DFT results

## bilayer with MgI2 on top of phosphorene
r2SCAN+rVV10 with HSE06 band edges results
conduction band discontinuity ΔEc (positive if higher in the top layer): 1.31 eV

## YOI on SnSe2
r2SCAN+rVV10 with HSE06 band edges results
conduction band discontinuity ΔEc (positive if higher in the top layer): 2.63 eV